DFT results

tetragonal AcCu₂GeSi [I4mm] was studied in DFT (r2SCAN), where its Im ε_inter at ħω = 0.5 eV equals 15, its Im ε_inter at ħω = 0.75 eV equals 17, its Im ε_inter at ħω = 1 eV equals 15, its Im ε_inter at ħω = 1.25 eV equals 20, its Im ε_inter at ħω = 1.5 eV equals 17 and its Im ε_inter at ħω = 2 eV equals 15.
tetragonal intermetallic BaIr₂Sn₂ [P4/nmm] was studied in DFT (r2SCAN), where its Im ε_inter at ħω = 0.5 eV equals 62, its Im ε_inter at ħω = 0.75 eV equals 46, its Im ε_inter at ħω = 1 eV equals 45, its Im ε_inter at ħω = 1.25 eV equals 31, its Im ε_inter at ħω = 1.5 eV equals 20 and its Im ε_inter at ħω = 2 eV equals 15.
hexagonal lanthanum gold antimonide (La₃Au₂Sb₃) [P6₃/mmc] was studied in r2SCAN+rVV10, where its Im ε_inter at ħω = 3 eV equals 14 and its Im ε_inter at ħω = 5 eV equals 8.3.
Within DFT (r2SCAN), Sc2Co2Sn [Immm] is found to have an Im ε_inter at ħω = 3 eV of 13 and an Im ε_inter at ħω = 5 eV of 7.9.